r²SCAN+rVV10 predicts that hexagonal intermetallic BaCuBi in P63/mmc, No. 194 has a permittivity at 633 nm (ε1) of 9.0 and a permittivity at 633 nm (ε2) of 24.

DFT-r2SCAN predicts that LaB2O4Br in P-1 has an electron density of states mass of 39 m_e, an effective density of conduction states at 300 K of 6.2e+21 per cm³, a distance to the next conduction band of 0.00 eV, a hole mass of 1.7 m_e, a hole density of states mass of 5.8 m_e and an effective density of valence states at 300 K of 3.5e+20 per cm³.

r²SCAN with HSE06 band edges gives Li on Mg's site in AgMg2GaS4 in I-42m (in the growth that favours it most) (remark: further charges may be stable) a formation energy with Fermi level at valence band top (charge +1) of 1.17 eV, a formation energy with Fermi level at valence band top (charge 0) of 0.93 eV and a formation energy with Fermi level at valence band top (charge -1) of 1.78 eV.

TPSS gives cubic cobalt germanide Co3Ge in Pm-3m, No. 221 a density of states within about 0.2 eV of the Fermi level of 1.428 states/eV per atom, a mean Fermi velocity of 1.576 10⁵ m/s, a spin polarisation near the Fermi level of -76.25 % and a largest spin moment on one atom of 1.068 μB.